B1 HfN / r2SCAN+rVV10 / magnetic moment per atom: 0.00 μB/atom
HfSSe [P3m1], +1.5% shear strain between [1-100] and [11-20] / GW (G₀W₀@PBE) / calculated E$_g$^dir: 2.319 eV
monoclinic lithium silver yttrium bromide Li$_2$AgYBr$_6$ [C2] / r2SCAN+rVV10 / volumetric mass density: 4.32 g cm⁻³ / energy above the convex hull of competing phases: 12 meV atom⁻¹ / cohesive energy E$_c$: 3.59 eV per atom
orthorhombic yttrium scandium indium nitride YSc$_2$In$_2$N$_5$ [Imm2], biaxial ε$_∥$ = -0.8%, (001) plane / r2SCAN / minimum optical phonon frequency ω$_{min}$ at the Γ point (imaginary modes negative): 104.9 cm⁻¹ / direction-averaged optical dielectric constant: 8.319 / orientationally averaged refractive index in the long-wavelength limit: 2.884
Be4GaAsTe4 [R3m] / r2SCAN+rVV10 / mean atomic volume: 22.4 Å³/atom
tetragonal scandium copper gold silicide ScCuAuSi$_2$ [I$\bar{4}$m2], spin polarization neglected / r2SCAN / volumetric mass density: 7.52 g cm⁻³ / cohesive energy E$_c$: 4.61 eV per atom / DOS at E$_F$: 0.21 per eV per atom
cubic cesium vanadium sulfide Cs$_3$VS$_4$ [I$\bar{4}$3m] / r2SCAN+rVV10 / magnetic moment per atom: 0.00 μB/atom
orthorhombic Ag2 Cu1 P1 Se4 [Pmn2$_1$] / r2SCAN / volumetric mass density: 5.68 g cm⁻³ / energy above the convex hull of competing phases: 20 meV atom⁻¹ / cohesive energy E$_c$: 3.05 eV per atom
tetragonal Mn$_2$ZnGa intermetallic [P4/mmm] / r2SCAN / mean atomic volume: 14.1 Å³/atom
Nb2AlB3 [P6/mmm], wavelength: 633, thickness: 10 / r2SCAN / chroma: 8 / flat-surface absorptance averaged over the solar spectrum: 38 % / light transmittance τ$_v$ for a 10-nm-thick layer: 30 % / bandwidth of hyperbolic dispersion: 0.00 eV
Ti2Rh6B [P4/mmm] / r2SCAN / volumetric mass density: 9.89 g cm⁻³ / energy above the convex hull of competing phases: 77 meV atom⁻¹ / cohesive energy E$_c$: 6.01 eV per atom / DOS at E$_F$: 0.57 per eV per atom
3R-NbS$_2$ [R3m] / optB86b-vdW / volumetric mass density: 4.50 g cm⁻³ / energy above the convex hull of competing phases: 6 meV atom⁻¹ / DOS at E$_F$: 0.93 per eV per atom; vs measured: density 4.4 g/cm³ (rhombohedral, 298 K)
Ta4Ni3Zn [Fm-3m] / r2SCAN / magnetic moment per atom: 0.00 μB/atom
B2CS [I-42d] / r2SCAN / volumetric mass density: 3.09 g cm⁻³ / cohesive energy E$_c$: 5.96 eV per atom
orthorhombic Ge1 O5 Sb2 [Cmc2$_1$] / HSE06 / calculated smallest direct gap: 3.62 eV
MoB2, (11-20) film, about 11 Å thick, with Nb for the outermost Mo / PBEsol / mean density of states in a window of roughly ±0.2 eV centred on E$_F$: 0.438 states/eV per atom